First-principles data

## YInW2N6 (C2/c)
r2SCAN results
cell volume: 614.0 Å³
number of formula units Z: 4

## Nb3N2 (R-3c)
rev-vdW-DF2 results
cell volume (hexagonal axes, 30 atoms): 371.7 Å³
volume per atom: 12.39 Å³

## rhombohedral NaPSr (R-3m, rhombohedral)
SOGGA results
cell volume (hexagonal axes, Z = 6): 522.8 Å³

## galena (lead sulfide) (Fm-3m, cubic)
PBEsol results
cell volume: 205.9 Å³
number of formula units Z: 4